Computed values

Q: What does MACE-MPA-0 (machine-learned potential) give for Sr3SiSe (P3m1)?
A: The unit cell volume (5 atoms) is 176.7 Å³ and the volume per atom is 35.34 Å³.

Q: What does MACE-MPA-0 (machine-learned potential) give for Mo7Rh (Amm2)?
A: The volume of the conventional unit cell is 251.6 Å³ and the number of formula units Z is 2.